Simulation summary

According to r²SCAN+rVV10 shifted to the HSE06 gap, rhombohedral C₁₅H₂₁Br₃ (space group R3, no. 146) has a RI (long-wavelength limit) of 1.76, a high-frequency relative permittivity of 3.11, a refractive index at a wavelength of 589 nm of 1.81, an optical birefringence (λ → ∞) of 0.092, a birefringence at a wavelength of 589 nm of 0.119 and an Abbe number V_d of 21. At the r²SCAN+rVV10 shifted to the HSE06 gap level, monoclinic Hg₃Se₂Br₂ (space group C2/m, no. 12) shows a RI (long-wavelength limit) of 2.47, a high-frequency relative permittivity of 6.08, a refractive index at a wavelength of 589 nm of 2.65, an optical birefringence (λ → ∞) of 0.011, a birefringence at a wavelength of 589 nm of 0.029 and a threshold energy for direct absorption of 1 per micrometer of 2.80 eV. At the r²SCAN+rVV10 shifted to the HSE06 gap level, Rb4Ba2SnP4 (space group Cc) shows a RI (long-wavelength limit) of 2.52, a high-frequency relative permittivity of 6.37, a refractive index at a wavelength of 589 nm of 2.88, an optical birefringence (λ → ∞) of 0.068, a birefringence at a wavelength of 589 nm of 0.080 and a threshold energy for direct absorption of 1 per micrometer of 1.59 eV. According to r²SCAN shifted to the HSE06 gap, monoclinic LuBiO₄ (space group C2/c, no. 15) has a RI (long-wavelength limit) of 2.31, a high-frequency relative permittivity of 5.36, a refractive index at a wavelength of 589 nm of 2.57, an optical birefringence (λ → ∞) of 0.147, a birefringence at a wavelength of 589 nm of 0.238 and a threshold energy for direct absorption of 1 per micrometer of 2.15 eV. At the r²SCAN shifted to the HSE06 gap level, trigonal SrHf(PO₄)₂ (space group P3̄, no. 147) shows a RI (long-wavelength limit) of 1.68, a high-frequency relative permittivity of 2.82, a refractive index at a wavelength of 589 nm of 1.70, an optical birefringence (λ → ∞) of 0.036, a birefringence at a wavelength of 589 nm of 0.037 and an Abbe number V_d of 60. At the r²SCAN shifted to the HSE06 gap level, rhombohedral Li₄Tb₃BiS₈ (space group R3̄m, no. 166) shows a RI (long-wavelength limit) of 2.47, a high-frequency relative permittivity of 6.12, a refractive index at a wavelength of 589 nm of 2.62, an optical birefringence (λ → ∞) of 0.112, a birefringence at a wavelength of 589 nm of 0.139 and an Abbe number V_d of 13. According to r²SCAN+U shifted to the HSE06 gap, YMnO4 (space group I41/amd) has a RI (long-wavelength limit) of 2.09, a high-frequency relative permittivity of 4.37, a refractive index at a wavelength of 589 nm of 2.17, an optical birefringence (λ → ∞) of 0.209, a birefringence at a wavelength of 589 nm of 0.237 and an Abbe number V_d of 17. According to r²SCAN+rVV10 shifted to the HSE06 gap, orthorhombic Na₃USe₄ (space group Cmmm, no. 65) has a RI (long-wavelength limit) of 2.42, a high-frequency relative permittivity of 5.87, a refractive index at a wavelength of 589 nm of 2.75, an optical birefringence (λ → ∞) of 0.329, a birefringence at a wavelength of 589 nm of 0.415 and a threshold energy for direct absorption of 1 per micrometer of 1.92 eV. At the r²SCAN shifted to the HSE06 gap level, monoclinic ZnMo₂O₇ (space group P2₁, no. 4) shows a RI (long-wavelength limit) of 1.87, a high-frequency relative permittivity of 3.50, a refractive index at a wavelength of 589 nm of 1.92, an optical birefringence (λ → ∞) of 0.091, a birefringence at a wavelength of 589 nm of 0.098 and an Abbe number V_d of 25. At the r²SCAN+rVV10 shifted to the HSE06 gap level, BaSrMnS3 (space group Pnma) shows a RI (long-wavelength limit) of 2.23, a high-frequency relative permittivity of 4.98, a refractive index at a wavelength of 589 nm of 2.34, an optical birefringence (λ → ∞) of 0.017, a birefringence at a wavelength of 589 nm of 0.027 and an Abbe number V_d of 14. At the r²SCAN shifted to the HSE06 gap level, monoclinic Ag₂HgCl₂F₂ (space group C2/m, no. 12) shows a RI (long-wavelength limit) of 2.01, a high-frequency relative permittivity of 4.04, a refractive index at a wavelength of 589 nm of 2.13, an optical birefringence (λ → ∞) of 0.198, a birefringence at a wavelength of 589 nm of 0.282 and a threshold energy for direct absorption of 1 per micrometer of 2.53 eV. According to r²SCAN+rVV10 shifted to the HSE06 gap, monoclinic CsUO₃Br (space group P2₁/m, no. 11) has a RI (long-wavelength limit) of 1.88, a high-frequency relative permittivity of 3.53, a refractive index at a wavelength of 589 nm of 1.93, an optical birefringence (λ → ∞) of 0.068, a birefringence at a wavelength of 589 nm of 0.106 and an Abbe number V_d of 19. According to r²SCAN+rVV10 shifted to the HSE06 gap, monoclinic C₂N₃S₃ (space group P2₁/c, no. 14) has a RI (long-wavelength limit) of 2.36, a high-frequency relative permittivity of 5.56, an optical birefringence (λ → ∞) of 0.537, a birefringence at a wavelength of 589 nm of 2.761, a threshold energy for direct absorption of 1 per micrometer of 1.59 eV and a theoretical absorption threshold measured from the band-gap energy of 0.03 eV. At the r²SCAN+rVV10 shifted to the HSE06 gap level, triclinic C₁₃H₁₁N₃OS (space group P1̄, no. 2) shows a RI (long-wavelength limit) of 1.82, a high-frequency relative permittivity of 3.32, a refractive index at a wavelength of 589 nm of 1.89, an optical birefringence (λ → ∞) of 0.279, a birefringence at a wavelength of 589 nm of 0.341 and an Abbe number V_d of 16. At the r²SCAN shifted to the HSE06 gap level, orthorhombic K₃PuSi₂O₇ (space group Cmcm, no. 63) shows a RI (long-wavelength limit) of 1.63, a high-frequency relative permittivity of 2.66, a refractive index at a wavelength of 589 nm of 1.65, an optical birefringence (λ → ∞) of 0.002, a birefringence at a wavelength of 589 nm of 0.003 and an Abbe number V_d of 40. At the r²SCAN+rVV10 shifted to the HSE06 gap level, orthorhombic ordered ZnBr₁.₅Cl₀.₅ (space group Pmm2, no. 25) shows a RI (long-wavelength limit) of 1.87, a high-frequency relative permittivity of 3.49, a refractive index at a wavelength of 589 nm of 1.91, an optical birefringence (λ → ∞) of 0.028, a birefringence at a wavelength of 589 nm of 0.032 and an Abbe number V_d of 32. According to r²SCAN shifted to the HSE06 gap, rhombohedral TbZnPO (space group R3̄m, no. 166) has a RI (long-wavelength limit) of 2.77, a high-frequency relative permittivity of 7.66, a refractive index at a wavelength of 589 nm of 3.00, an optical birefringence (λ → ∞) of 0.024, a birefringence at a wavelength of 589 nm of 0.008 and a threshold energy for direct absorption of 1 per micrometer of 2.73 eV. According to r²SCAN shifted to the HSE06 gap, rhombohedral Na₂Nb₂MoS₆ (space group R32, no. 155) has a RI (long-wavelength limit) of 3.13, a high-frequency relative permittivity of 9.81, a refractive index at a wavelength of 589 nm of 3.76, an optical birefringence (λ → ∞) of 0.794, a birefringence at a wavelength of 589 nm of 1.411 and a threshold energy for direct absorption of 1 per micrometer of 1.70 eV. According to r²SCAN shifted to the HSE06 gap + spin-orbit coupling, Rb2Pb3Cl8 (space group C2/m) has a RI (long-wavelength limit) of 1.82, a high-frequency relative permittivity of 3.31, a refractive index at a wavelength of 589 nm of 1.88, an optical birefringence (λ → ∞) of 0.026, a birefringence at a wavelength of 589 nm of 0.031 and an Abbe number V_d of 19. According to r²SCAN+rVV10 shifted to the HSE06 gap, monoclinic K₃Pr₂DyTe₆ (space group C2/m, no. 12) has a RI (long-wavelength limit) of 2.51, a high-frequency relative permittivity of 6.28, a refractive index at a wavelength of 589 nm of 2.84, an optical birefringence (λ → ∞) of 0.185, a birefringence at a wavelength of 589 nm of 0.347 and a threshold energy for direct absorption of 1 per micrometer of 2.68 eV. According to r²SCAN shifted to the HSE06 gap, triclinic K₄InO₃ (space group P1̄, no. 2) has a RI (long-wavelength limit) of 1.83, a high-frequency relative permittivity of 3.34, a refractive index at a wavelength of 589 nm of 1.94, an optical birefringence (λ → ∞) of 0.102, a birefringence at a wavelength of 589 nm of 0.187 and a threshold energy for direct absorption of 1 per micrometer of 2.73 eV. At the r²SCAN+rVV10 shifted to the HSE06 gap level, Rb2LiLaBr6 (space group P21/c) shows a RI (long-wavelength limit) of 1.75, a high-frequency relative permittivity of 3.06, a refractive index at a wavelength of 589 nm of 1.78, an optical birefringence (λ → ∞) of 0.005, a birefringence at a wavelength of 589 nm of 0.006 and an Abbe number V_d of 35. At the r²SCAN+rVV10 shifted to the HSE06 gap level, triclinic C₆H₁₈Cl₄CoN₂ (space group P1̄, no. 2) shows a RI (long-wavelength limit) of 1.57, a high-frequency relative permittivity of 2.45, a refractive index at a wavelength of 589 nm of 1.58, an optical birefringence (λ → ∞) of 0.014, a birefringence at a wavelength of 589 nm of 0.015 and an Abbe number V_d of 64. At the r²SCAN+rVV10 shifted to the HSE06 gap level, tetragonal Cs₄GaCl₅ (space group I4, no. 79) shows a RI (long-wavelength limit) of 1.69, a high-frequency relative permittivity of 2.86, a refractive index at a wavelength of 589 nm of 1.72, an optical birefringence (λ → ∞) of 0.005, a birefringence at a wavelength of 589 nm of 0.006 and an Abbe number V_d of 28. According to r²SCAN+rVV10 shifted to the HSE06 gap, NaZn2GaCl6 (space group C2/c) has a RI (long-wavelength limit) of 1.79, a high-frequency relative permittivity of 3.22, a refractive index at a wavelength of 589 nm of 1.84, an optical birefringence (λ → ∞) of 0.036, a birefringence at a wavelength of 589 nm of 0.040 and an Abbe number V_d of 26. At the r²SCAN+rVV10 shifted to the HSE06 gap level, monoclinic VOF₃ (space group Cm, no. 8) shows a RI (long-wavelength limit) of 1.85, a high-frequency relative permittivity of 3.42, a refractive index at a wavelength of 589 nm of 1.89, an optical birefringence (λ → ∞) of 0.186, a birefringence at a wavelength of 589 nm of 0.197 and an Abbe number V_d of 28. At the r²SCAN+rVV10 shifted to the HSE06 gap level, tetragonal Rb₂ScInTe₄ (space group I4̄2m, no. 121) shows a RI (long-wavelength limit) of 2.46, a high-frequency relative permittivity of 6.07, a refractive index at a wavelength of 589 nm of 2.71, an optical birefringence (λ → ∞) of 0.240, a birefringence at a wavelength of 589 nm of 0.344 and an Abbe number V_d of 6.6. At the r²SCAN+rVV10 shifted to the HSE06 gap level, monoclinic Tl₂BaNbBr₈ (space group P2/m, no. 10) shows a RI (long-wavelength limit) of 2.08, a high-frequency relative permittivity of 4.35, a refractive index at a wavelength of 589 nm of 2.27, an optical birefringence (λ → ∞) of 0.235, a birefringence at a wavelength of 589 nm of 0.439 and a threshold energy for direct absorption of 1 per micrometer of 2.52 eV. At the r²SCAN shifted to the HSE06 gap level, trigonal SrNbSbO₆ (space group P3̄1c, no. 163) shows a RI (long-wavelength limit) of 1.92, a high-frequency relative permittivity of 3.70, a refractive index at a wavelength of 589 nm of 1.96, an optical birefringence (λ → ∞) of 0.115, a birefringence at a wavelength of 589 nm of 0.127 and an Abbe number V_d of 31. At the r²SCAN+rVV10 shifted to the HSE06 gap level, CdSbP (space group C2) shows a RI (long-wavelength limit) of 3.91, a high-frequency relative permittivity of 15.3, a refractive index at a wavelength of 589 nm of 5.24, an optical birefringence (λ → ∞) of 0.667, a birefringence at a wavelength of 589 nm of 1.251 and a threshold energy for direct absorption of 1 per micrometer of 1.46 eV. According to r²SCAN+rVV10 shifted to the HSE06 gap, Sn2S3 (space group P21/m) has a RI (long-wavelength limit) of 3.17, a high-frequency relative permittivity of 10.0, a refractive index at a wavelength of 589 nm of 3.78, an optical birefringence (λ → ∞) of 0.142, a birefringence at a wavelength of 589 nm of 1.048 and a threshold energy for direct absorption of 1 per micrometer of 1.21 eV. At the r²SCAN+rVV10 shifted to the HSE06 gap level, orthorhombic Cs₂Ce₂Se₅ (space group Cmce, no. 64) shows a RI (long-wavelength limit) of 3.08, a high-frequency relative permittivity of 9.46, a refractive index at a wavelength of 589 nm of 2.69, an optical birefringence (λ → ∞) of 0.808, a birefringence at a wavelength of 589 nm of 0.268 and a threshold energy for direct absorption of 1 per micrometer of 1.15 eV.